We ran r2SCAN+rVV10 on amorphous Zr50Ta28Nb22 oxide (remark: a learned potential made the glass; this method failed its lab check; its conductivities tend to be low) and found that its Allen-Feldman thermal conductivity at 300 K is 0.849 W m⁻¹ K⁻¹ and its thermal diffusivity κ/(ρc) at 300 K is 0.359 mm²/s. We ran r2SCAN+rVV10 on a-In16.5Ga14.8Zn11O57.8 (remark: a learned potential made the glass; this method failed its lab check; its conductivities tend to be low) and found that its Allen-Feldman thermal conductivity at 300 K is 0.782 W m⁻¹ K⁻¹ and its thermal diffusivity κ/(ρc) at 300 K is 0.301 mm²/s. When a-Si30.3La5.7Zr1.9O40.4N21.7 is calculated with r2SCAN+rVV10 (remark: a learned potential made the glass; this method failed its lab check; its conductivities tend to be low), the Allen-Feldman thermal conductivity at 300 K is 0.830 W m⁻¹ K⁻¹ and the thermal diffusivity κ/(ρc) at 300 K is 0.427 mm²/s. We ran r2SCAN+rVV10 on amorphous Al51Mg29Y20 oxynitride with 23% N (remark: a learned potential made the glass; this method failed its lab check; its conductivities tend to be low) and found that its Allen-Feldman thermal conductivity at 300 K is 1.12 W m⁻¹ K⁻¹ and its thermal diffusivity κ/(ρc) at 300 K is 0.477 mm²/s. We ran r2SCAN+rVV10 on a-GaGeSe (atomic ratio Ga:Ge:Se = 5:23:72) (remark: a learned potential made the glass; this method failed its lab check; its conductivities tend to be low) and found that its Allen-Feldman thermal conductivity at 300 K is 0.143 W m⁻¹ K⁻¹ and its thermal diffusivity κ/(ρc) at 300 K is 0.114 mm²/s. When a-Si0.59Sr0.33Ca0.08O1.59 is calculated with r2SCAN+rVV10 (remark: a learned potential made the glass; this method failed its lab check; its conductivities tend to be low), the Allen-Feldman thermal conductivity at 300 K is 0.631 W m⁻¹ K⁻¹ and the thermal diffusivity κ/(ρc) at 300 K is 0.329 mm²/s. When a-Hf19.1Y8.5Al3.9Ti3.9O64.6 is calculated with r2SCAN+rVV10 (remark: a learned potential made the glass; this method failed its lab check; its conductivities tend to be low), the Allen-Feldman thermal conductivity at 300 K is 0.851 W m⁻¹ K⁻¹ and the thermal diffusivity κ/(ρc) at 300 K is 0.341 mm²/s. We ran r2SCAN+rVV10 on a-Zr23.6Al11.6O64.7 (remark: a learned potential made the glass; this method failed its lab check; its conductivities tend to be low) and found that its Allen-Feldman thermal conductivity at 300 K is 1.06 W m⁻¹ K⁻¹ and its thermal diffusivity κ/(ρc) at 300 K is 0.424 mm²/s. We ran r2SCAN+rVV10 on a-Si18.5La13.1Al4.7O63.7 (remark: a learned potential made the glass; this method failed its lab check; its conductivities tend to be low) and found that its Allen-Feldman thermal conductivity at 300 K is 0.660 W m⁻¹ K⁻¹ and its thermal diffusivity κ/(ρc) at 300 K is 0.333 mm²/s. When a-Ta20.4Al8.5Ti2.5O68.7 is calculated with r2SCAN+rVV10 (remark: a learned potential made the glass; this method failed its lab check; its conductivities tend to be low), the Allen-Feldman thermal conductivity at 300 K is 0.723 W m⁻¹ K⁻¹ and the thermal diffusivity κ/(ρc) at 300 K is 0.319 mm²/s. When a-Sn14.6Ga10In7.7Zn6.1O61.7 is calculated with r2SCAN+rVV10 (remark: a learned potential made the glass; this method failed its lab check; its conductivities tend to be low), the Allen-Feldman thermal conductivity at 300 K is 0.818 W m⁻¹ K⁻¹ and the thermal diffusivity κ/(ρc) at 300 K is 0.319 mm²/s. We ran r2SCAN+rVV10 on a-Si19.8Al16.2O64 (remark: a learned potential made the glass; this method failed its lab check; its conductivities tend to be low) and found that its Allen-Feldman thermal conductivity at 300 K is 1.00 W m⁻¹ K⁻¹ and its thermal diffusivity κ/(ρc) at 300 K is 0.515 mm²/s. When a-La18Nb6.8Si6.1Bi5O64 is calculated with r2SCAN+rVV10 (remark: a learned potential made the glass; this method failed its lab check; its conductivities tend to be low), the Allen-Feldman thermal conductivity at 300 K is 0.622 W m⁻¹ K⁻¹ and the thermal diffusivity κ/(ρc) at 300 K is 0.297 mm²/s. We ran r2SCAN+rVV10 on a-GeAsTe (atomic ratio Ge:As:Te = 34:32:34) (remark: a learned potential made the glass; this method failed its lab check; its conductivities tend to be low) and found that its Allen-Feldman thermal conductivity at 300 K is 0.156 W m⁻¹ K⁻¹ and its thermal diffusivity κ/(ρc) at 300 K is 0.116 mm²/s. When a-Zr25.9Pb11.1O63 is calculated with r2SCAN+rVV10 (remark: a learned potential made the glass; this method failed its lab check; its conductivities tend to be low), the Allen-Feldman thermal conductivity at 300 K is 0.713 W m⁻¹ K⁻¹ and the thermal diffusivity κ/(ρc) at 300 K is 0.318 mm²/s. When a-InTeSe (atomic ratio In:Te:Se = 15:8:77) is calculated with r2SCAN+rVV10 (remark: a learned potential made the glass; this method failed its lab check; its conductivities tend to be low), the Allen-Feldman thermal conductivity at 300 K is 0.144 W m⁻¹ K⁻¹ and the thermal diffusivity κ/(ρc) at 300 K is 0.109 mm²/s. When a-Zr24.8Y7.4Hf3.2O59.4N5.2 is calculated with r2SCAN+rVV10 (remark: a learned potential made the glass; this method failed its lab check; its conductivities tend to be low), the Allen-Feldman thermal conductivity at 300 K is 1.00 W m⁻¹ K⁻¹ and the thermal diffusivity κ/(ρc) at 300 K is 0.405 mm²/s. We ran r2SCAN+rVV10 on a-Si23.4Sr12.1Al2.3O62.3 (remark: a learned potential made the glass; this method failed its lab check; its conductivities tend to be low) and found that its Allen-Feldman thermal conductivity at 300 K is 0.657 W m⁻¹ K⁻¹ and its thermal diffusivity κ/(ρc) at 300 K is 0.355 mm²/s. We ran r2SCAN+rVV10 on a-Ga33Si5.8O61.2 (remark: a learned potential made the glass; this method failed its lab check; its conductivities tend to be low) and found that its Allen-Feldman thermal conductivity at 300 K is 0.843 W m⁻¹ K⁻¹ and its thermal diffusivity κ/(ρc) at 300 K is 0.341 mm²/s. We ran r2SCAN+rVV10 on a-Si30.2Y7.1B2O34.7N26.1 (remark: a learned potential made the glass; this method failed its lab check; its conductivities tend to be low) and found that its Allen-Feldman thermal conductivity at 300 K is 0.891 W m⁻¹ K⁻¹ and its thermal diffusivity κ/(ρc) at 300 K is 0.456 mm²/s. When a-GeSeS (atomic ratio Ge:Se:S = 39:53:8) is calculated with r2SCAN+rVV10 (remark: a learned potential made the glass; this method failed its lab check; its conductivities tend to be low), the Allen-Feldman thermal conductivity at 300 K is 0.172 W m⁻¹ K⁻¹ and the thermal diffusivity κ/(ρc) at 300 K is 0.125 mm²/s. When a-Te0.64Sb0.21Si0.15 is calculated with r2SCAN+rVV10 (remark: a learned potential made the glass; this method failed its lab check; its conductivities tend to be low), the Allen-Feldman thermal conductivity at 300 K is 0.126 W m⁻¹ K⁻¹ and the thermal diffusivity κ/(ρc) at 300 K is 0.114 mm²/s.